Simulation summary

* Ba3P3I2 (space group Pnma): r2SCAN+rVV10 shear modulus G 17.7 GPa, Young's modulus 44.9 GPa, Poisson ratio 0.26, density 4.54 g cm⁻³, hydrostatic bulk modulus 31.7 GPa, universal anisotropic index 0.28
* Ga₅IrSc (space group P4/mmm, tetragonal): r²SCAN (remark: without LO-TO splitting) highest optical phonon frequency at Γ 258 1/cm
* Fe₈WNb₃ (space group P3m1, trigonal): r²SCAN magnetisation μ0M 1.35 T, spin polarization ratio at the Fermi level 36 %
* Ca2InRuO6 (space group C2/m): r2SCAN shifted to the HSE06 gap n∞ 2.28, high-frequency relative permittivity 5.19, real refractive index (589 nm) 2.44, zero-frequency electronic birefringence Δn(0) 0.043, birefringence (λ = 589 nm) 0.081, direct optical absorption onset E_onset at 1 μm⁻¹ 2.59 eV
* PuGa (space group Immm): r²SCAN DOS(EF) 1.24 per eV per atom
* SnPdCa(001) slab (space group Pnma, orthorhombic), top layer Ca, then Pd: r²SCAN mean of the two principal surface stresses (tension positive) 1.0 N/m
* CrMoSiO6 (space group P42nm): r2SCAN+U n(Cr 3d) per atom summed over filled states 4.1, band center ε_3d − E_VBM of occupied Cr states -2.39 eV, n(Mo 4d) per atom summed over filled states 3.5, band center ε_4d − E_VBM of occupied Mo states -4.33 eV, n(Si 3p) per atom summed over filled states 0.8, band center ε_3p − E_VBM of occupied Si states -6.16 eV
* GaSc₃O (space group P6₃/mmc, hexagonal): SevenNet-l3i5 (machine-learned potential) (remark: without LO-TO splitting) highest optical phonon frequency at Γ 445 1/cm
* AuCu₂F₆ (space group C2/c, monoclinic): r²SCAN energy above the hull (EAH) 116 meV atom⁻¹, cohesive energy (E_coh) 3.29 eV per atom, density 5.72 g cm⁻³, DFT+SOC formation energy -1.463 eV per atom
* perovskite TiFeO₃(100) slab (space group Pnma, orthorhombic), top layer 2 O, then O, from the bulk band edges: HSE surface IP 5.60 eV
* alpha-CrO₂H (space group R3m, rhombohedral): r2SCAN+U+rVV10 valence-band hole effective mass within the ab plane 2.2 m0, hole effective mass along c 2.0 m0
* Cu5Ag (space group Pmmm): r²SCAN closest Cu–Cu contact distance 2.50 Å, closest Ag–Ag contact distance 2.65 Å